monoclinic Sr₄GeBi in C2/c, no. 15 by r2SCAN meta-GGA → unit cell volume (24 atoms) 936.7 Å³, volume per atom 39.03 Å³
tetragonal GaAlP₂ in P4̄m2, no. 115 by DFT (PBEsol) → unit cell volume 81.16 Å³, number of formula units Z 1
tetragonal HfZr₃Au₆In₆ in I4̄2m, no. 121 by r2SCAN meta-GGA → unit cell volume 639.9 Å³, number of atoms in the cell 32
BaBiTeS2 in Pm by r²SCAN+rVV10 → unit cell volume (20 atoms) 620.4 Å³
Cu9NTe3 in Pm-3m by r2SCAN meta-GGA → unit cell volume 205.4 Å³, number of formula units Z 1
tetrataenite (NiFe) by SevenNet-0 (machine-learned potential) → unit cell volume (2 atoms) 22.60 Å³
orthorhombic TiMo₃ in Cmmm, no. 65 by r2SCAN meta-GGA → unit cell volume (Z = 2) 125.8 Å³
trigonal Sr₅Nb₄O₁₅ in P3̄c1, no. 165 by revPBE → unit cell volume 670.1 Å³, number of atoms in the cell 48